Simulation summary

monoclinic CrAgBaSe3 in P21/m, monoclinic / r2SCAN / mean electron effective mass 2.20 electron masses
tetragonal Mg4CsAsP2 in P4/mmm, tetragonal / r²SCAN+rVV10 / mean electron effective mass 0.36 electron masses
monoclinic C15H12N2O3 in P21, monoclinic / r²SCAN+rVV10 / mean electron effective mass 7.70 electron masses
monoclinic FePbF5 in C2/c, monoclinic / r²SCAN+U / mean electron effective mass 35.00 electron masses
trigonal CdLiLaAs2 in P3m1, trigonal / LDA (remark: doubtful) / mean electron effective mass 0.47 electron masses
orthorhombic Sr5Sb2O2 in Ima2, orthorhombic / r²SCAN+rVV10, without spin-orbit coupling, over all directions / mean electron effective mass 0.44 electron masses
TbAsO4 in I41/amd / r2SCAN / mean electron effective mass 0.47 electron masses
monoclinic CdI3 in C2, monoclinic, +2.4% biaxial strain in the (100) plane, other dimensions held / mBEEF (remark: doubtful) / mean electron effective mass 1.63 electron masses
orthorhombic EuB5O7F3 in Cmc21, orthorhombic / r2SCAN / mean electron effective mass 0.63 electron masses
Ga3AlBAs5 in R3m / HSE06 / mean electron effective mass 0.12 electron masses
cubic Hf3N4 in I-43d / r2SCAN / mean electron effective mass 0.41 electron masses
InGa5As6 in P3m1 / HSE06 / mean electron effective mass 0.05 electron masses
tetragonal Ca4K2RbCsP4 in I4mm, tetragonal / r2SCAN / mean electron effective mass 0.31 electron masses
HgCd3F8 in Pm-3m / r2SCAN / mean electron effective mass 0.41 electron masses
LiZnInF6 in P42nm / r2SCAN / mean electron effective mass 0.56 electron masses
monoclinic MgCa2PoO6 in P21/c, monoclinic / r2SCAN / mean electron effective mass 0.79 electron masses
monoclinic SnRbH2 in C2, monoclinic / N12-SX / mean electron effective mass 0.43 electron masses
BaF3 in Pmmn / r2SCAN / mean electron effective mass 12.00 electron masses
Ag2TeSe2S in Cc / r²SCAN+rVV10 / mean electron effective mass 0.45 electron masses
orthorhombic LiBaAs in Cmcm, orthorhombic / r2SCAN / mean electron effective mass 0.26 electron masses
rhombohedral MgRbK3P2 in R3m, rhombohedral / PBEsol / mean electron effective mass 0.22 electron masses
rhombohedral ZrHf3S8 in R-3m, rhombohedral, +3.6% uniaxial strain along [1-100], other dimensions held / r²SCAN+D3(BJ) / mean electron effective mass 0.51 electron masses
Cd5SSe3Te in Imm2 / SG4 / mean electron effective mass 0.06 electron masses
monoclinic AlGaSb2 in P2/m, monoclinic / mBJ (remark: doubtful) / mean electron effective mass 0.18 electron masses